Simulation summary

Cu₂GeSe₀.₇₃₃S₂.₂₆₇ (No. 44), chemically disordered alloy; r2SCAN; energy of mixing 4.8 meV/atom; regular-solution coefficient of the mixing energy 0.052 eV per shared site; crystallographic density Dx 4.80 g/cc; relative excess volume V^E/V_Vegard -0.1 %
tetragonal Mn₂BeAs₂ (No. 137); r2SCAN; max. atomic moment 3.87 μB; saturation magnetization 0.00 T; FM stabilisation energy against the most favourable competing order -432 meV per magnetic atom
tetragonal Hf₃Fe₂Rh (No. 123); r2SCAN; saturation magnetization 0.12 T; spin polarization at EF 44 %
ScCr5 (C2/m), on the lattice of ScMo5; MACE-MPA-0 (machine-learned potential); GH 23.50 GPa; E_VRH 48.94 GPa; ν_VRH 0.041; longitudinal acoustic velocity (polycrystalline average) 3.088 km s⁻¹; transverse wave speed cT in a polycrystalline solid 2.136 km s⁻¹; θD from the mean sound velocity 272.3 K
LaSb(100) (Fm3̄m)/CaWO₄(001) (I4₁/a) junction; r2SCAN+rVV10; shortest nearest-neighbor distance across the interface 2.40 Å; interface dipole barrier 0.14 eV
CH3NH3SnCl3 (Pm); r2SCAN+rVV10; hole eff. mass (b direction) 0.38 m0; m* of holes at 2° from the normal to (100) 0.43 m0; effective hole mass along a direction tilted 2° from the c axis 1.3 m0
monoclinic Ba₂LaTaO₆ (No. 14), substitutional Mg impurity at the La site, growth conditions giving the lowest defect formation energy; r2SCAN with HSE06 band edges; formation energy for EF in the middle of the band gap 0.25 eV
Nb6W5Mn (Immm); r2SCAN; Nb 4d partial density of states at the Fermi level per eV per Nb atom 0.44; W 5d partial density of states at the Fermi level per eV per W atom 0.42; Mn 3d partial density of states at the Fermi level per eV per Mn atom 0.91
orthorhombic Ni₅In₃ (No. 65); r2SCAN; n(Ni 3d) per atom summed over filled states 8.9; normalized first moment of the occupied Ni 3d projected density of states about EF -1.73 eV; n(In 5s) per atom summed over filled states 1.2; normalized first moment of the occupied In 5s projected density of states about EF -6.63 eV; n(In 5p) per atom summed over filled states 2.4; normalized first moment of the occupied In 5p projected density of states about EF -4.09 eV
monoclinic BaGeSiS₄ (No. 11), Si vacancy; r2SCAN+rVV10 with HSE06 band edges; ZPL position for electron capture by a center of charge -1 1.79 eV; dFC (electron capture, initial charge state -1) 0.80 eV; average phonon energy ⟨ħω⟩ for electron trapping at a defect of charge -1 30 meV; lower limit of the Huang-Rhys parameter for electron capture at q = -1 26.5; classical energy barrier to non-radiative electron capture by the defect in charge state -1 0.31 eV; emission maximum assuming radiative electron capture by a center of charge -1 1.00 eV
triclinic Na₄Ge₂Te₅ (No. 2); r2SCAN; compression modulus 17 GPa
C13H13N3OS (P21); r2SCAN+rVV10; elastic modulus c11 20.7 GPa; elastic modulus c12 19.2 GPa; elastic modulus c13 9.1 GPa; elastic modulus c22 25.2 GPa; elastic modulus c23 11.4 GPa; elastic modulus c33 34.1 GPa
tetragonal LaSnO (No. 129); r2SCAN; real part ε1 of the complex permittivity for 633 nm light -0.33; imaginary part of the dielectric function at 633 nm 7.5
tetragonal La₂Pt₃CuSn₄ (No. 115); r2SCAN; n(Cu 3d) per atom summed over filled states 9.7; normalized first moment of the occupied Cu 3d projected density of states about EF -3.03 eV; n(Sn 5s) per atom summed over filled states 1.4; normalized first moment of the occupied Sn 5s projected density of states about EF -7.90 eV; n(Sn 5p) per atom summed over filled states 2.8; normalized first moment of the occupied Sn 5p projected density of states about EF -3.27 eV
rhombohedral Mn₂HfTiO₆ (No. 146); r2SCAN+U; E_above_hull 36 meV/atom; crystallographic density Dx 6.31 g/cc; ΔEf with SOC -2.947 eV/atom
Nb5N6 (P63/mcm); r2SCAN; ρλ product 18.7 10⁻¹⁶ Ω m²; resistivity–mean free path product along the most favorable axis 15.6 10⁻¹⁶ Ω m²; highest ρλ among the transport axes 20.8 10⁻¹⁶ Ω m²; degree of current spin polarization (negative when minority-spin dominated) 0.00 %
monoclinic Cu₂Au₂Ga (No. 15); r2SCAN; mean Cu Bader volume 11.6 Å3; mean Au Bader volume 18.9 Å3; mean Ga Bader volume 12.2 Å3
C14H12F2N4S2 (P-1); r2SCAN+rVV10; ΔEf -0.13 eV/atom
cubic V₂MoFe (No. 225), keeping the V₂CrFe lattice; PBEsol; electronic DOS in a window of about ±0.2 eV centered on the Fermi energy 0.485 states/eV per atom; maximum local spin moment 0.000 μB
rhombohedral Ag₃PuCl₆ (No. 148); r2SCAN+U; cell volume per atom 26.3 Å^3/atom
monoclinic MgTiI₄ (No. 10); r2SCAN+U+rVV10; shortest Mg–I bond length 2.92 Å; shortest Ti–I bond length 2.93 Å
CaY2Ag6 (P6/mmm); r2SCAN; L* 87; a* coordinate in CIELAB color space 0.00; b* coordinate in CIELAB colour space 8; chroma (C*ab) 8
monoclinic Sc₄FeIr (No. 15); r2SCAN; mean net atomic charge of Sc from Bader analysis 1.33 e; mean net atomic charge of Fe from Bader analysis -2.11 e; mean net atomic charge of Ir from Bader analysis -3.21 e
monoclinic Ag₂ZrF₇ (No. 15); r2SCAN+rVV10; shear elastic modulus 21 GPa; E 57 GPa
NiAs-type beryllium telluride (No. 194); r2SCAN; unscreened plasma frequency 2.47 eV; vF,rms 6.14 ×10⁵ m/s; λ × ρ0 54.3 ×10⁻¹⁶ Ω m²; lowest plasma frequency ωp 2.13 eV; ωp,max 3.04 eV; ρ0λ along the best axis 38.4 ×10⁻¹⁶ Ω m²
BaCuPd2F8 (P-1); r2SCAN+U; E_above_hull 65 meV/atom; crystallographic density Dx 5.25 g/cc
C14H7ClN4O5 (P-1); r2SCAN+rVV10; shortest C–Cl bond length 1.72 Å
rhombohedral Ba₃LaBiS₆ (No. 167), at T = 300 K; r2SCAN+rVV10; median MFP of heat-carrying phonons 22 nm; thermal-conductivity-weighted median phonon group velocity 2.1 km s⁻¹; median lifetime of heat-carrying phonons 9.9 ps
tetragonal Tb₂Ti₂O₅S₂ (No. 139), at T = 600 K; r2SCAN; median MFP of heat-carrying phonons 14 nm; thermal-conductivity-weighted median phonon group velocity 3.1 km s⁻¹; median lifetime of heat-carrying phonons 4.2 ps
tetragonal CrSn₂O₆ (No. 136), -2.4% strain applied along the [110] axis; LAK; cell volume per atom 11.2 Å^3/atom
CuAu₃(110) (Pm3̄m)/CdS(110) (F4̄3m) stack; r2SCAN+rVV10 with HSE06 band edges (remark: this method failed a lab check: a barrier's change between two metals on one substrate); electron barrier height 0.72 eV; hole barrier height 1.39 eV
triclinic KNa₂P₃O₉ (No. 2), substitutional Cl impurity at the O site, 2i site at (0.39, 0.11, 0.23); HSE06; trap level Et − Ev (−/+) 4.55 eV; trap depth Ec − Et (−/+) 2.60 eV